First-principles data

Within r²SCAN+SOC, electrons in KTlCl4 [I41/a] is found to have a peak relaxation-time-normalized power factor at 300 K with S at least 100 μV K⁻¹ in absolute value of 3.2 ×10¹⁰ W/(m K² s).
Electrons in the conduction band of rhombohedral alite (C3S) was studied in r²SCAN+SOC, where its (S²σ/τ)_max at T = 300 K equals 2.9 ×10¹⁰ W/(m K² s), its (S²σ/τ)_max at T = 600 K equals 8.0 ×10¹⁰ W/(m K² s) and its (S²σ/τ)_max at T = 900 K equals 14 ×10¹⁰ W/(m K² s).
Electrons in PtIn8O8 [Fm-3m] was studied in HSE06+SOC, where its (S²σ/τ)_max at T = 300 K equals 1.6 ×10¹⁰ W/(m K² s), its (S²σ/τ)_max at T = 600 K equals 4.4 ×10¹⁰ W/(m K² s) and its (S²σ/τ)_max at T = 900 K equals 7.9 ×10¹⁰ W/(m K² s).
Within HSE06+SOC, electrons in BaLaAlO4 [P212121] is found to have a (S²σ/τ)_max at T = 300 K of 8.0 ×10¹⁰ W/(m K² s), a (S²σ/τ)_max at T = 600 K of 19 ×10¹⁰ W/(m K² s) and a (S²σ/τ)_max at T = 900 K of 28 ×10¹⁰ W/(m K² s).
Within HSE06+SOC, electrons in the conduction band of copper indium gallium selenide (Cu₂InGaSe₄) [I4̄2m] is found to have a (S²σ/τ)_max at T = 300 K of 1.4 ×10¹⁰ W/(m K² s), a (S²σ/τ)_max at T = 600 K of 6.0 ×10¹⁰ W/(m K² s) and a (S²σ/τ)_max at T = 900 K of 14 ×10¹⁰ W/(m K² s).
Within r²SCAN+SOC, holes in K3Rh(C2O4)2Cl2·4H2O [C2/m] (remark: The holes are so heavy that they may hop rather than move in bands, which the calculation assumes) is found to have a (S²σ/τ)_max at T = 300 K of 2.3 ×10¹⁰ W/(m K² s), a (S²σ/τ)_max at T = 600 K of 2.1 ×10¹⁰ W/(m K² s) and a (S²σ/τ)_max at T = 900 K of 2.6 ×10¹⁰ W/(m K² s).
Within r²SCAN+SOC, electrons in the conduction band of AuAsTeO₆ [P3̄1c] (remark: The undoped crystal's own electrons and holes change the coefficient by 10 μV/K or more up to 10²⁰ per cm³ at 300 K, up to 10²⁰ at 600 K and up to 10²⁰ at 900 K, and the second set's often at heavier doping and lower temperature too. Those values, of which some even have their sign reversed, hang on the overlap, and on giving electrons and holes the same relaxation time. r2SCAN can close a real gap) is found to have a (S²σ/τ)_max at T = 300 K of 0.83 ×10¹⁰ W/(m K² s), a (S²σ/τ)_max at T = 600 K of 2.7 ×10¹⁰ W/(m K² s) and a (S²σ/τ)_max at T = 900 K of 5.3 ×10¹⁰ W/(m K² s).
Within HSE06+SOC, electrons in the conduction band of AlMg₂SbO₆ [R3] is found to have a (S²σ/τ)_max at T = 300 K of 2.6 ×10¹⁰ W/(m K² s), a (S²σ/τ)_max at T = 600 K of 7.2 ×10¹⁰ W/(m K² s) and a (S²σ/τ)_max at T = 900 K of 13 ×10¹⁰ W/(m K² s).
Positive charge carriers (holes) in titanium platinum silicide (TiPtSi) [F4̄3m] was studied in HSE06+SOC, where its (S²σ/τ)_max at T = 300 K equals 13 ×10¹⁰ W/(m K² s), its (S²σ/τ)_max at T = 600 K equals 37 ×10¹⁰ W/(m K² s) and its (S²σ/τ)_max at T = 900 K equals 64 ×10¹⁰ W/(m K² s).
Within r²SCAN+SOC, holes in orthorhombic LaGaO3 [Pnma] is found to have a (S²σ/τ)_max at T = 300 K of 45 ×10¹⁰ W/(m K² s), a (S²σ/τ)_max at T = 600 K of 59 ×10¹⁰ W/(m K² s) and a (S²σ/τ)_max at T = 900 K of 61 ×10¹⁰ W/(m K² s).
Within r²SCAN+SOC, electrons in the conduction band of Hg₂AgBSe₄ [I4̄] (remark: The undoped crystal's own electrons and holes change the coefficient by 10 μV/K or more up to 10¹⁸ per cm³ at 600 K and up to 10¹⁹ at 900 K, and the second set's often at heavier doping and lower temperature too. Those values hang on the gap, and on giving electrons and holes the same relaxation time. r2SCAN usually makes a gap too narrow. HSE06 gives these bands a gap of 0.59 eV) is found to have a (S²σ/τ)_max at T = 300 K of 0.64 ×10¹⁰ W/(m K² s), a (S²σ/τ)_max at T = 600 K of 3.4 ×10¹⁰ W/(m K² s) and a (S²σ/τ)_max at T = 900 K of 10 ×10¹⁰ W/(m K² s).
Positive charge carriers (holes) in zirconium nickel bismuth antimonide (Zr₃Ni₄Bi₂Sb₂) [I4̄2m] was studied in HSE06+SOC, where its (S²σ/τ)_max at T = 300 K equals 8.7 ×10¹⁰ W/(m K² s), its (S²σ/τ)_max at T = 600 K equals 18 ×10¹⁰ W/(m K² s) and its (S²σ/τ)_max at T = 900 K equals 31 ×10¹⁰ W/(m K² s).
Within r²SCAN+SOC, electrons in the conduction band of SrGe₆N₈ [Imm2] is found to have a (S²σ/τ)_max at T = 300 K of 12 ×10¹⁰ W/(m K² s), a (S²σ/τ)_max at T = 600 K of 27 ×10¹⁰ W/(m K² s) and a (S²σ/τ)_max at T = 900 K of 38 ×10¹⁰ W/(m K² s).
Within r²SCAN+SOC, electrons in the conduction band of Sm-Cd-Ga compound SmCdGa [P6̄2m] (remark: The undoped crystal's own electrons and holes change the coefficient by 10 μV/K or more up to 10²¹ per cm³ at 300 K, up to 10²¹ at 600 K and up to 10²¹ at 900 K, and the second set's often at heavier doping and lower temperature too. Those values hang on the overlap, and on giving electrons and holes the same relaxation time. r2SCAN can close a real gap. In the DFT code and without spin-orbit coupling, HSE06 gives these bands no gap) is found to have a (S²σ/τ)_max at T = 300 K of 1.8 ×10¹⁰ W/(m K² s), a (S²σ/τ)_max at T = 600 K of 7.5 ×10¹⁰ W/(m K² s) and a (S²σ/τ)_max at T = 900 K of 13 ×10¹⁰ W/(m K² s).
Within r²SCAN+SOC, electrons in Mg2TaN3 [C2/m] is found to have a peak relaxation-time-normalized power factor at 300 K with S at least 100 μV K⁻¹ in absolute value of 3.5 ×10¹⁰ W/(m K² s) and a peak relaxation-time-normalized power factor at 600 K with S at least 100 μV K⁻¹ in absolute value of 28 ×10¹⁰ W/(m K² s).
Within HSE06+SOC, electrons in the conduction band of ScMg₂SbO₆ [R3] is found to have a (S²σ/τ)_max at T = 300 K of 6.2 ×10¹⁰ W/(m K² s), a (S²σ/τ)_max at T = 600 K of 16 ×10¹⁰ W/(m K² s) and a (S²σ/τ)_max at T = 900 K of 26 ×10¹⁰ W/(m K² s).
Electrons in the conduction band of RhSi₃P₃ [P2₁] was studied in r²SCAN+SOC, where its (S²σ/τ)_max at T = 300 K equals 18 ×10¹⁰ W/(m K² s), its (S²σ/τ)_max at T = 600 K equals 39 ×10¹⁰ W/(m K² s) and its (S²σ/τ)_max at T = 900 K equals 51 ×10¹⁰ W/(m K² s).
Electrons in the conduction band of C₁₂H₁₂CdCl₂N₂O₂ [P1̄] was studied in HSE06+SOC, where its (S²σ/τ)_max at T = 300 K equals 5.4 ×10¹⁰ W/(m K² s), its (S²σ/τ)_max at T = 600 K equals 8.3 ×10¹⁰ W/(m K² s) and its (S²σ/τ)_max at T = 900 K equals 9.1 ×10¹⁰ W/(m K² s).
Within r²SCAN+SOC, electrons in the conduction band of CdAg₂SiTe₃Se [Cm] (remark: The undoped crystal's own electrons and holes change the coefficient by 10 μV/K or more up to 10¹⁸ per cm³ at 900 K, and the second set's often at heavier doping and lower temperature too. Those values hang on the gap, and on giving electrons and holes the same relaxation time. r2SCAN usually makes a gap too narrow. HSE06 gives these bands a gap of 1.01 eV) is found to have a (S²σ/τ)_max at T = 300 K of 3.1 ×10¹⁰ W/(m K² s), a (S²σ/τ)_max at T = 600 K of 12 ×10¹⁰ W/(m K² s) and a (S²σ/τ)_max at T = 900 K of 24 ×10¹⁰ W/(m K² s).
Within r²SCAN+SOC, holes in MgZnS2 [P-4m2] is found to have a (S²σ/τ)_max at T = 300 K of 21 ×10¹⁰ W/(m K² s), a (S²σ/τ)_max at T = 600 K of 57 ×10¹⁰ W/(m K² s) and a (S²σ/τ)_max at T = 900 K of 90 ×10¹⁰ W/(m K² s).
Holes in Cu2CdGeTeS3 [Cm] was studied in HSE06+SOC, where its (S²σ/τ)_max at T = 300 K equals 15 ×10¹⁰ W/(m K² s), its (S²σ/τ)_max at T = 600 K equals 38 ×10¹⁰ W/(m K² s) and its (S²σ/τ)_max at T = 900 K equals 61 ×10¹⁰ W/(m K² s).
Within HSE06+SOC, positive charge carriers (holes) in MgAg₂GeSe₄ [I4̄] is found to have a (S²σ/τ)_max at T = 300 K of 12 ×10¹⁰ W/(m K² s), a (S²σ/τ)_max at T = 600 K of 29 ×10¹⁰ W/(m K² s) and a (S²σ/τ)_max at T = 900 K of 41 ×10¹⁰ W/(m K² s).
Electrons in the conduction band of Ba₂GeSe₂S₂ [P2₁/m] was studied in r²SCAN+SOC, where its (S²σ/τ)_max at T = 300 K equals 4.4 ×10¹⁰ W/(m K² s), its (S²σ/τ)_max at T = 600 K equals 12 ×10¹⁰ W/(m K² s) and its (S²σ/τ)_max at T = 900 K equals 19 ×10¹⁰ W/(m K² s).
Within r²SCAN+SOC, holes in SrMgB2O5 [P21/c] (remark: The holes are so heavy that they may hop rather than move in bands, which the calculation assumes) is found to have a (S²σ/τ)_max at T = 900 K of 15 ×10¹⁰ W/(m K² s).